Simulation summary

Task: estimate the PET-OMAD-S (machine-learned potential) result for W2ReO9 [P-3m1, no. 164].
Answer: conventional cell volume (12 atoms) 163.0 Å³

Q: What does LDA give for pyrite-type PdS2?
A: The conventional cell volume (12 atoms) is 196.0 Å³.